Crystal, Symmetry, Case, Method, Remark, Result, experiment
ZnGeAsP, R3m, conduction electrons, r²SCAN + SOC, "The undoped crystal's own electrons and holes change the coefficient by 10 μV/K or more up to 10¹⁹ per cm³ at 300 K, up to 10²⁰ at 600 K and up to 10²⁰ at 900 K, and the second set's often at heavier doping and lower temperature too. Those values hang on the overlap, and on giving electrons and holes the same relaxation time. r2SCAN can close a real gap. HSE06 gives these bands a gap of 0.04 eV", Seebeck coefficient at 900 K (doping 1e+18 per cm³) -73 μV/K; Seebeck coefficient at 900 K (doping 1e+19 per cm³) -78 μV/K; Seebeck coefficient at 900 K (doping 1e+20 per cm³) -114 μV/K; Seebeck coefficient at 900 K (doping 1e+21 per cm³) -75 μV/K, -
cubic CdS (110) on a cubic CdSe (110) substrate, -, -, r²SCAN+rVV10, -, work of separation 1.02 J/m²; shortest distance across 2.55 Å; interface dipole -0.09 eV, -
palladium gallium germanide (Pd6GaGe), I-42m, -, r²SCAN, -, shear modulus 48.9 GPa; Young's modulus 134 GPa; Poisson ratio 0.37; density 10.9 g/cm³; hydrostatic bulk modulus 167 GPa; universal anisotropy index 0.16, -
BiIrO3, Cc, -, r²SCAN+rVV10, -, formation energy -1.03 eV per atom, -
Al0.8125Ga0.1875P0.8125Sb0.1875–AlP0.375As0.625 heterointerface on AlP0.375As0.625(001), -, -, HSE06 + SOC, -, electron barrier from the first layer into the second 0.032 eV; hole barrier from the first layer into the second 0.281 eV; calculated first layer's gap 1.713 eV; calculated second layer's gap 2.026 eV, -
Ca-Pt-Au compound Ca3PtAu2, Cmmm, -, r²SCAN, "metallic, and in good metals electrons carry most of the heat", bulk over shear modulus 2.34; longitudinal sound speed 3.32 km/s; transverse sound speed 1.73 km/s; mean sound speed 1.94 km/s; Debye temperature 204 K; minimum lattice thermal conductivity 0.47 W/(m K), -
TaNb3AsBi3, Pmm2, uniaxial strain ε = +1.2% along [010], MACE-MPA-0 (machine-learned potential), -, lowest optical phonon at the zone centre (negative if imaginary) 29.40 cm⁻¹, -
Ba-Sr-Ca compound BaSrCa, P3m1, -, r²SCAN, -, log moment slope with log volume 6.93; hydrostatic bulk modulus 9.7 GPa, -
silver copper gallium fluoride (AgCuGaF6), C2/c, -, r²SCAN+U, -, "electrons per atom (filled shells, Ag 4d) 10; band centre from the valence band top (filled shells, Ag 4d) -0.67 eV; electrons per atom (filled shells, Cu 3d) 9.1; band centre from the valence band top (filled shells, Cu 3d) -4.28 eV; electrons per atom (filled shells, Ga 4s) 0.4; band centre from the valence band top (filled shells, Ga 4s) -7.65 eV", -
69.9ZnO-7.5Al2O3-14SiO2-8.6SnO2 glass (mol%), -, -, r²SCAN+rVV10, a learned potential made the glass, electronic dielectric constant 3.56; static dielectric constant 11.8, -
C8H8Cl3N3O4S2, P-1, -, r²SCAN+rVV10 shifted to the HSE06 gap, -, onset of direct absorption at 1 per μm 4.36 eV; calculated onset above band gap 0.04 eV; onset of direct absorption at 10 per μm 4.37 eV; direct absorption at 589 nm 0.00 per μm; efficiency of an ideal solar cell 0.5 μm thick by direct absorption 0.0 %, -
Cu2O, I41/amd, -, r²SCAN, -, bulk over shear modulus 3.64; longitudinal sound speed 4.38 km/s; transverse sound speed 1.96 km/s; mean sound speed 2.22 km/s; Debye temperature 292 K; minimum lattice thermal conductivity 0.90 W/(m K), "Cu2O (Pn-3m): longitudinal speed of sound 4.5 km/s (single crystal); Cu2O (cuprite, Pn-3m): Debye temperature 188 K (298 K)"